Simulation summary

MACE-MPA-0 (machine-learned potential) gives NaAuSnSe2 (space group P2/c) an E_form of -0.53 eV atom⁻¹.

r2SCAN+D3(BJ) gives Ga₂AlNAs₂ (space group #119) (remark: doubtful: it includes the strain energy of another functional's geometry) an E_form of -0.30 eV atom⁻¹.

LDA gives ZrTaSn₂Se₈ (space group #10) (remark: doubtful: it includes the strain energy of another functional's geometry) an E_form of -0.67 eV atom⁻¹.

AM05 predicts that Ta₃W₅ (space group #65) has an E_form of -0.09 eV atom⁻¹.

r2SCAN+U gives a random solid solution of LuNi₀.₈₇₅V₀.₁₂₅O₃ (space group #62) an E_form of -2.62 eV atom⁻¹.

HSE06 predicts that BaLi₂SiTe₃Se (space group #8) has an E_form of -1.12 eV atom⁻¹.

Experiment gives Bi2Te3 (R-3m) a formation enthalpy of -17.9 kcal/mol (298 K, EMF). HSE06+D3 gives bismuth(III) telluride (space group #166) an E_form of -0.26 eV atom⁻¹.

r²SCAN gives Sc₅GaTe₄ (space group #87) an E_form of -1.20 eV atom⁻¹.

r2SCAN+rVV10 predicts that Rb2Zn3SiAs4 (space group C222) has an E_form of -0.45 eV atom⁻¹.

PBEsol gives PbMgSSe (space group Cm) an E_form of -0.89 eV atom⁻¹.

r²SCAN predicts that Ba2CoPO6 (space group Fm-3m) has an E_form of -2.21 eV atom⁻¹.

PET-OMat-S (machine-learned potential) predicts that Pb3STe2 (space group Immm) has an E_form of -0.43 eV atom⁻¹.

When Ag3PO4 (P-43n) is measured, the formation enthalpy is -988.31 kJ/mol. HSEsol gives silver(I) phosphate (space group #218) an E_form of -1.17 eV atom⁻¹.

r2SCAN+rVV10 predicts that Sr₄EuCl₁₀ (space group #139) has an E_form of -2.90 eV atom⁻¹.

r2SCAN+D3 predicts that CsTa₃O₆(SeO₃)₂ (space group #164) has an E_form of -2.33 eV atom⁻¹.

r²SCAN gives Ba2RhZn6 (space group P-3m1) an E_form of -0.20 eV atom⁻¹.

In experiments on Na3P (Na3As type, P63/mmc), the formation enthalpy is -32 kcal/mol. r²SCAN predicts that Na3P (space group Pm-3m) has an E_form of -0.32 eV atom⁻¹.

r2SCAN+rVV10 predicts that C14H15BrO3 (space group P21) has an E_form of -0.22 eV atom⁻¹.

PBEsol predicts that L21 Pd₂HfAl has an E_form of -0.84 eV atom⁻¹.

r2SCAN+U gives La₂CuRuO₆ (space group #2) an E_form of -2.47 eV atom⁻¹.

r2SCAN+rVV10 predicts that C26H16N8O2 (space group P-1) has an E_form of 0.05 eV atom⁻¹.

vdW-DF-cx gives HfSH₂ (space group #160) an E_form of -1.11 eV atom⁻¹.

vdW-DF gives ZrHf₂S₂Se₄ (space group #156) an E_form of -1.56 eV atom⁻¹.

r²SCAN predicts that Li₄Ho₃SbSe₈ (space group #166) has an E_form of -1.65 eV atom⁻¹.

BEEF-vdW predicts that In₄NAsP₂ (space group #156) (remark: doubtful: it includes the strain energy of another functional's geometry) has an E_form of 0.02 eV atom⁻¹.

r2SCAN+D3(BJ) gives MgThBr₆ (space group #162) an E_form of -2.01 eV atom⁻¹.

r²SCAN gives Na₂BiIO₆ (space group #14) an E_form of -1.14 eV atom⁻¹.

r²SCAN predicts that SrLa₃In₄ (space group #123) has an E_form of -0.60 eV atom⁻¹.

HSE06 gives TaZrAl4 (space group F-43m) (remark: doubtful: it includes the strain energy of another functional's geometry) an E_form of -0.42 eV atom⁻¹.

r2SCAN+rVV10 gives SrGa2Te4 (space group Cccm) an E_form of -0.88 eV atom⁻¹.

r²SCAN gives Pb₃GeSi₁₀ (space group #160) an E_form of 0.26 eV atom⁻¹.

optB86b-vdW predicts that Ti₂AlN (space group #194) has an E_form of -1.28 eV atom⁻¹.